[r2SCAN+rVV10] TlVOBr3Cl [P1]: wavenumber of the lowest-lying optical phonon at the Brillouin zone centre (negative if imaginary) = 34.04 cm⁻¹
[r2SCAN+rVV10 with HSE06 band edges] LaBi3Se6 [P2_1/m], Se interstitial, in the growth regime where the defect forms most readily (remark: further charges may be stable): defect formation energy ΔH_D,q (q = 0, E_F = E_V) = 1.53 eV, defect formation energy ΔH_D,q (q = -1, E_F = E_V) = 3.12 eV, defect formation energy ΔH_D,q (q = -2, E_F = E_V) = 3.87 eV
[r2SCAN with HSE06 band edges] dolomite-type BaTi(BO3)2 [R-3], Si atom occupying a B lattice site, in the growth regime where the defect forms most readily (remark: further charges may be stable; The perfect crystal gains by a distortion that a defect or a carrier set off in another calculation, so it is probably unstable at 0 K, and these numbers are for the undistorted form): formation energy ΔE_f with the Fermi level at the center of the bandgap = 0.09 eV
[DFT-HSE06] NiRh2S4 [Fd-3m]: computed minimum vertical gap between the valence and conduction bands = 0.66 eV
[DFT-r2SCAN] Sc2InGaO6 [R3], +1.5% uniaxial strain along [11-20], other dimensions held: mean NN distance = 2.038 Å, minimum first-shell distance around Sc = 2.065 Å, longest Sc bond length in the first coordination shell = 2.212 Å
[DFT-r2SCAN] Ba6AgIn3 [P2_1/m]: (ρλ)_max (worst transport axis) = 82.6 ×10⁻¹⁶ Ω m²
[DFT-r2SCAN] LaPdAg [P-62m]: average Bader volume of La = 22.3 Å³, average Bader volume of Pd = 23.5 Å³, average Bader volume of Ag = 22.7 Å³
[r2SCAN+rVV10 with HSE06 band edges] I4/mmm MoSi2(110) on P-4m2 InGaP2(100) [zincblende (110)] (remark: this method failed a lab check: a barrier's change between two metals on one substrate): Schottky barrier height for electrons = 0.896 eV, Schottky barrier height for holes = 0.885 eV